DFT results

Crystal; Space group; Case; Functional; Remark; Result
tetragonal Tl2TiBr5Cl; I4mm; -; r2SCAN+rVV10; -; distance to the next valence band 0.00 eV
HfMoN; P4/nmm; -; Eliashberg theory (on r2SCAN's linear response, with PBEsol's spin-orbit correction); -; "product of λ and the phonons' mean square energy in r2SCAN, with any correction for spin-orbit coupling 459 meV²; logarithmic mean energy of the phonons that couple 26.0 meV"
tetragonal NaCdPO4 (sodium cadmium orthophosphate); I-4; -; MACE-MPA-0+D3(BJ) (machine-learned potential); -; formation energy -2.2 eV per atom
trigonal Pr2GeBr2; P-3m1; -; r2SCAN+rVV10; 4f levels left out; "energy above hull 0.0 meV/atom; density 5.33 g/cm³"
monoclinic Ca3Fe6Sn2O16; Pm; -; r2SCAN+U; -; "mean Bader charge (Ca) 1.57 e; mean Bader charge (Fe) 1.90 e; mean Bader charge (Sn) 2.53 e; mean Bader charge (O) -1.32 e"
orthorhombic YCrO3 (yttrium orthochromite); Pnma; -; r2SCAN+U; -; formation energy -3.2 eV per atom
trigonal Ba3SrNb2O9; P-3m1; hole carriers; HSE06 with spin–orbit coupling; -; "Seebeck coefficient at 300 K (doping 1e+18 per cm³) 754 μV/K; Seebeck coefficient at 300 K (doping 1e+19 per cm³) 557 μV/K; Seebeck coefficient at 300 K (doping 1e+20 per cm³) 364 μV/K; Seebeck coefficient at 300 K (doping 1e+21 per cm³) 186 μV/K"
tetragonal Ca5Pd2Ga; I4/mcm; -; r2SCAN; -; "colour CIELAB (L*) 81; colour CIELAB (a*) 4; colour CIELAB (b*) 1; colour CIELAB (C*) 4"
Sr2BN2F; Pnma; -; HSE06; -; computed band gap 3.7 eV
Ge33Sb21Te23Se23 glass; -; -; r2SCAN with HSE06's shift; "a learned potential made the glass; this method failed a lab check: Tauc gap, between like materials"; computed Tauc gap 0.538 eV
monoclinic KHS (potassium bisulfide); P21/m; -2.4% (001) biaxial strain; HSE06+BSE; -; refractive index at 589 nm with excitons 1.956
(001)-oriented monoclinic ZnAl2Ge3Te3 surface; C2/m; -; r2SCAN; -; surface energy 0.0 J/m²